* Zr3Ir (I-42m): DFT-PBEsol volume of the unit cell 642.7 Å³, number of atoms in the cell 32, volume per atom 20.08 Å³
* CaCl2 (calcium chloride) (Fm-3m, cubic): DFT-PBEsol unit cell volume 290.6 Å³, number of atoms in the cell 12, volume per atom 24.22 Å³
* LiHf2N3 (Immm): DFT (r2SCAN) volume of the conventional unit cell 135.7 Å³, number of atoms in the cell 12
* Sn2CGe (Pmm2, orthorhombic): DFT (LDA) unit cell volume (Z = 1) 80.87 Å³
* PtAu3 (C2/m): DFT-PBEsol unit cell volume 131.5 Å³, number of atoms in the cell 8, volume per atom 16.44 Å³
* CaCdAsCl (R-3m, rhombohedral): SCAN+rVV10 volume of the conventional unit cell (hexagonal axes, 24 atoms) 589.2 Å³, volume per atom 24.55 Å³
* K3AgBr3I (Cm, monoclinic): PET-OMat-S (machine-learned potential) cell volume (Z = 2) 608.3 Å³
* BeMg3S4 (I-42m): DFT-PBEsol conventional cell volume (16 atoms) 322.7 Å³, volume per atom 20.17 Å³
* In2SSe2 (C2/m, monoclinic): DFT (LDA) unit-cell volume 526.6 Å³, number of formula units Z 4
* Zr3C2 (zirconium carbide) (C2/m, monoclinic): PET-MAD-S 1.6 (machine-learned potential) volume of the conventional unit cell 319.5 Å³, number of atoms in the cell 20
* PdNiGeSi (Pmn21): MACE-MPA-0 (machine-learned potential) unit cell volume (Z = 2) 113.6 Å³
* Ba-Sr-Zn-In compound Ba2SrZn3In9 (Fmm2, orthorhombic): PET-MAD-S 1.6 (machine-learned potential) volume of the conventional unit cell (Z = 4) 1612 Å³
* AsB3O6 (C2, monoclinic): DFT-PBEsol unit cell volume (Z = 2) 218.7 Å³
* B2 CaPd: DFT (r2SCAN) conventional cell volume 43.02 Å³, number of atoms in the cell 2
* tetragonal Sr8Fe8O23: DFT (r2SCAN) volume of the unit cell 907.9 Å³, number of atoms in the cell 78
* Cs2HSeI (P21/m, monoclinic): DFT (r2SCAN) cell volume V 441.3 Å³, number of formula units Z 2
* AgCu2I4 (silver copper iodide) (P-42m, tetragonal): GFN1-xTB (tight binding) conventional cell volume (7 atoms) 232.3 Å³
* Ga2N (gallium nitride) (I41/amd, tetragonal): DFT (r2SCAN) unit-cell volume 153.9 Å³, number of formula units Z 4
* TiNbGe (titanium niobium germanide) (P-62m, hexagonal): optB88-vdW unit cell volume (Z = 3) 150.5 Å³, volume per atom 16.72 Å³
* Rb3KCu2P2 (rubidium potassium copper phosphide) (Pm, monoclinic): hybrid DFT (HSE06) volume of the conventional unit cell 231.7 Å³, number of atoms in the cell 8
* CsRb4ICl4 (Imm2): PET-OMAD-S (machine-learned potential) cell volume 779.1 Å³, number of atoms in the cell 20, volume per atom 38.95 Å³
* Ag2GaAlO4 (silver gallium aluminum oxide) (Pnnm, orthorhombic): DFT-PBEsol cell volume 182.9 Å³, number of formula units Z 2
* ordered Sn0.5Si0.5O2 (Imm2, orthorhombic): DFT-PBE cell volume 517.7 Å³, number of atoms in the cell 24, volume per atom 21.57 Å³
* V-Mn-Ga compound V3Mn4Ga (Im-3m, cubic): DFT (r2SCAN) unit cell volume 215.7 Å³, number of atoms in the cell 16, volume per atom 13.48 Å³
* Rb2Cr3F9 (P1): r2SCAN+U volume of the unit cell 207.5 Å³, number of atoms in the cell 14
* MgSiN2 (Cm, monoclinic): DFT-PBEsol unit cell volume 170.8 Å³, number of formula units Z 4, volume per atom 10.68 Å³
* SnCl3 (C2/m): PBEsol+D3 cell volume V 468.5 Å³, number of atoms in the cell 16
* Sc-Rh-Zn-In compound Sc4RhZn2In (R-3m, rhombohedral): DFT (r2SCAN) cell volume V (hexagonal axes, Z = 3) 454.3 Å³
* Cu2ScGaO4 (P-3m1): WC cell volume V (8 atoms) 93.97 Å³
* LuNi2Si2 (lutetium nickel silicide) (I4/mmm, tetragonal): r2SCAN+rVV10 cell volume (10 atoms) 141.3 Å³, volume per atom 14.13 Å³
* YMnGe (Pnma): DFT (r2SCAN) unit-cell volume (Z = 4) 239.6 Å³
* monoclinic WO3 (P21/c, monoclinic): MS2 unit-cell volume (Z = 8) 433.9 Å³, volume per atom 13.56 Å³